Calculated properties

With r2SCAN+SOC, we obtain for Li$_7$BiO$_6$ (R3) a cell volume (hexagonal axes, Z = 3) of 410.2 Å³ and a volume per atom of 9.766 Å³.
Calculations on Fr$_2$AgYBr$_2$Cl$_4$ (I4/mmm) with TM yield a unit cell volume (Z = 2) of 637.4 Å³.
With DFT-LDA, we obtain for CdMoTeO$_6$ (P-42$_1$m) a unit cell volume of 236.9 Å³ and a number of atoms in the cell of 18.
Calculations on B1 LaSe with DFT (r2SCAN) yield a volume of the unit cell of 227.7 Å³ and a number of atoms in the cell of 8.
Calculations on distorted perovskite SrHfS$_3$ with PET-OMat-S+D3(BJ) (machine-learned potential) yield a conventional cell volume of 454.8 Å³ and a number of formula units Z of 4.
Calculations on Bi$_3$InSe$_6$ (R3m) with vdW-DF3-opt2 yield a unit cell volume (hexagonal axes) of 838.6 Å³ and a number of atoms in the cell of 30.
Calculations on RbK2MoO4 (Fmm2) with r2SCAN+U yield a cell volume V (Z = 4) of 623.0 Å³.
With DFT (r2SCAN), we obtain for LiSrAs (P-6m2) a cell volume (Z = 1) of 72.45 Å³ and a volume per atom of 24.15 Å³.